## C15 CaAl<sub>2</sub> (space group Fd-3m, no. 227)
r²SCAN, at 300 K with vibrations results
unit cell volume (Z = 8): 517.4 Å³
volume per atom: 21.56 Å³

## Lu<sub>3</sub>GaO<sub>6</sub> (space group R3, no. 146)
DFT-HSE06 results
conventional cell volume (hexagonal axes): 376.8 Å³
number of formula units Z: 3

## Hf2TiPd4Bi4 (space group Pm)
PET-OMAD-S (machine-learned potential) results
unit cell volume: 234.2 Å³
number of atoms in the cell: 11
volume per atom: 21.29 Å³

## Cd<sub>3</sub>S<sub>2</sub>Se (space group C2, no. 5)
BEEF-vdW results
cell volume: 292.5 Å³
number of formula units Z: 2

## La<sub>3</sub>O<sub>4</sub>Br (space group P4/mmm, no. 123)
r²SCAN+D3(BJ)-ATM results
cell volume V (8 atoms): 158.5 Å³

## Pt<sub>3</sub>Ag<sub>2</sub>Cu<sub>2</sub> (space group C2/m, no. 12)
DFT-PBEsol results
conventional cell volume (14 atoms): 202.5 Å³
volume per atom: 14.46 Å³

## HZO (space group P-1, no. 2)
DFT-r2SCAN results
volume of the unit cell (12 atoms): 140.0 Å³

## Na<sub>2</sub>YAuCl<sub>6</sub> (space group Fm-3m, no. 225)
revPBE results
cell volume V: 1221 Å³
number of formula units Z: 4

## Ti<sub>2</sub>TaCu<sub>3</sub> (space group Pmmm, no. 47)
MACE-MPA-0 (machine-learned potential) results
unit cell volume: 87.67 Å³
number of atoms in the cell: 6

## ZrIn<sub>2</sub>Ga (space group I4/mmm, no. 139)
DFT-PBEsol results
volume of the unit cell (8 atoms): 160.8 Å³
volume per atom: 20.11 Å³

## HfSn<sub>3</sub>Te<sub>8</sub> (space group P-3m1, no. 164)
CHGNet 0.3.0+D3(BJ) (machine-learned potential) results
unit cell volume: 360.7 Å³
number of atoms in the cell: 12

## Li2TaSbO6 (space group P4/m)
PET-OMAD-S (machine-learned potential) results
unit cell volume (Z = 1): 112.5 Å³

## TaVB<sub>2</sub> (space group R-3m, no. 166)
DFT-PBE results
volume of the unit cell (hexagonal axes, 12 atoms): 132.3 Å³
volume per atom: 11.03 Å³

## AgCuNiSn (space group Pmn2<sub>1</sub>, no. 31)
SevenNet-l3i5 (machine-learned potential) results
conventional cell volume (8 atoms): 125.0 Å³
volume per atom: 15.62 Å³

## Hf2TiNbSi4 (space group Pmmm)
MACE-MPA-0 (machine-learned potential) results
conventional cell volume: 131.6 Å³
number of atoms in the cell: 8

## titanium ditelluride (space group Cmce, no. 64)
rev-vdW-DF2 results
volume of the conventional unit cell: 328.4 Å³
number of formula units Z: 4